First-principles data

| compound | space group | system | theory | result | measured |
|---|---|---|---|---|---|
| RbLiCrO4 | P63 | S substituting for O (5-fold site), 1 in 24 | DD-r2SCANH | theoretical largest energy gap near the Fermi level 5.214 eV; theoretical occupied-unoccupied gap 5.214 eV | - |
| RbTlMoO$_{4}$ | P2$_{1}$/m, no. 11 | - | r²SCAN | ΔE$_{f}$ -2.0 eV/atom | - |
| Rb$_{3}$LaU$_{2}$Se$_{6}$ | C2/m, no. 12 | - | r2SCAN+rVV10 | electron effective mass m* 0.41 m₀ | - |
| TbFe6Ga6 | No. 71 | - | r²SCAN | stiffness coefficient c$_{44}$ 50.9 GPa; stiffness coefficient c$_{55}$ 76.0 GPa; stiffness coefficient c$_{66}$ 57.6 GPa | - |
| Au2SbF8 | C2/m | - | r2SCAN+rVV10 | color coordinate L* 38; colour parameter a* 34; b* (CIELAB color) -26; CIELAB chroma C* 43 | - |
| BaSrIrMg | R3m | +2.4% biaxial strain in the (0001) plane | r²SCAN | theoretical electronic band gap 0.0 eV | - |
| Sr$_{2}$In$_{6}$Ga | P$\bar{3}$m1, no. 164 | same cell size and shape as Sr$_{2}$In$_{6}$Sn | r2SCAN+SOC | theoretical electronic band gap 0.0 eV | - |
| CaBiMgO$_{4}$ | Imma, no. 74 | - | r²SCAN | intensity reflection coefficient at 450 nm 14 %; intensity reflection coefficient at 550 nm 12 %; intensity reflection coefficient at 633 nm 10 %; intensity reflection coefficient at 650 nm 9 % | - |
| Ca$_{2}$LaMn$_{3}$O$_{9}$ | Pnma, no. 62 | - | HSE | theoretical bandgap E$_{g}$ for a single spin orientation 4.10 eV | - |
| CsNbS3 | P21/m | - | r2SCAN+rVV10 | average net Bader charge per Cs atom 0.83 e; average net Bader charge per Nb atom 1.98 e; average net Bader charge per S atom -0.94 e | - |
| Au$_{2}$Cu | - | thin film exposing the (001) face, thickness t ≈ 11 Å | GGA-PBEsol | lattice parameter a 2.819 Å; average nearest-neighbor distance 2.657 Å; thickness excluding van der Waals radii 9.231 Å | - |
| FePt$_{8}$Cu$_{2}$ | C2/m, no. 12 | - | r²SCAN | stiffness coefficient c$_{11}$ 338 GPa; stiffness coefficient c$_{12}$ 210 GPa; stiffness coefficient c$_{13}$ 165 GPa; stiffness coefficient c$_{22}$ 309 GPa; stiffness coefficient c$_{23}$ 206 GPa; stiffness coefficient c$_{33}$ 342 GPa | - |
| Ba$_{8}$Bi$_{10}$O$_{27}$ | R$\bar{3}$, no. 148 | - | r²SCAN | rms Fermi velocity 3.48 10⁵ m/s; plasma frequency ω$_{p}$ along a 1.10 eV; unscreened plasma frequency along b 1.10 eV; plasma energy along the c direction 1.05 eV | - |
| InCrUO$_{6}$ | P$\bar{3}$1c, no. 163 | - | r2SCAN+U | magnetic moment per atom 0.3 Bohr magnetons per atom | - |
| skippenite (Bi$_{2}$TeSe$_{2}$) | R$\bar{3}$m, no. 166 | - | r²SCAN | density ρ 7.25 g/cm³; ΔE vs. competing phases 41 meV atom⁻¹; cohesive energy E$_{c}$ 2.72 eV/atom | density 7.94 g/cm³ (skippenite, calculated from X-ray cell) |
| Ti$_{4}$RhCu | Cmmm, no. 65 | - | r²SCAN | intensity reflection coefficient at 450 nm 56 %; intensity reflection coefficient at 550 nm 63 %; intensity reflection coefficient at 633 nm 62 %; intensity reflection coefficient at 650 nm 61 % | - |